Computed values

Within r2SCAN+D4, Nb2 Te1 [P4/nmm] is found to have a volume of the conventional unit cell of 130.8 Å³ and a number of formula units Z of 2. I2 Pt1 Te1 [P2$_{1}$/m] was studied in r2SCAN+rVV10, where its unit-cell volume (8 atoms) equals 243.8 Å³.